Crystal & Space group & Method & Result \\
\hline
monoclinic Tl3PaSe4 & P2/c & r2SCAN+rVV10 & unit cell volume 497.3 Å³; number of formula units Z 2; volume per atom 31.08 Å³ \\
Sr6SnGeO2 & Imm2 & MACE-MPA-0 (machine-learned potential) & cell volume V 532.8 Å³; number of formula units Z 2; volume per atom 26.64 Å³ \\
rock-salt PbTe & - & WC & volume of the conventional unit cell (8 atoms) 266.7 Å³ \\
MgScAg10 & Imm2 & r²SCAN & conventional cell volume (24 atoms) 424.3 Å³; volume per atom 17.68 Å³ \\
monoclinic MnFeNiPt2 & Cm & r²SCAN & unit cell volume 136.8 Å³; number of atoms in the cell 10; volume per atom 13.68 Å³ \\
orthopyroxene MgGeO3 & - & r2SCAN+D3(BJ)-ATM & unit cell volume (Z = 16) 893.9 Å³ \\
NaCl-type HgSe & - & HSE06 & volume of the unit cell 188.0 Å³; number of formula units Z 4 \\
rhombohedral B3AlNSb3 & R3m & PET-OMAD-S (machine-learned potential) & volume of the conventional unit cell (hexagonal axes) 399.3 Å³; number of formula units Z 3 \\
HfTiO4 & P2/c & PBEsol & conventional cell volume 150.7 Å³; number of atoms in the cell 12 \\
monoclinic Al4Se5S & Cm & PET-OMat-S+D3(BJ) (machine-learned potential) & unit cell volume 441.4 Å³; number of formula units Z 2 \\
triclinic Cu2CdSiSe2Te2 & P1 & PET-MAD-S 1.6 (machine-learned potential) & cell volume V (8 atoms) 200.8 Å³; volume per atom 25.10 Å³ \\
tetragonal Zr2FeIr2CoAl2 & P-4m2 & MACE-MPA-0 (machine-learned potential) & unit cell volume (8 atoms) 121.3 Å³ \\